Simulation summary

Crystal, Symmetry, Theory, Bulk modulus B_0 [GPa]
cubic Li3Cu3P2Se8, I-43m, r²SCAN+rVV10, 47
RuPt3, Pmmm, PET-OMAD-S (machine-learned potential), 277
monoclinic ordered Ni5Sn0.5Ge0.5, C2/m, SevenNet-0 (machine-learned potential), 191
triclinic BaB2SiTe6, P1, DFT-PBEsol, 31